Calculated properties

Task: estimate the r2SCAN+rVV10 result for cubic LaMg(110) on a tetragonal MgSiAs₂(110) substrate, coincidence cell 2.
Answer: shortest distance across 2.82 Å and interface dipole -0.979 eV

Q: What does r2SCAN+rVV10 give for β-Zr₂N₂S(0001) on a SiO₂(101) [P4₁2₁2] substrate?
A: The shortest distance across is 1.71 Å and the interface dipole is -2.78 eV.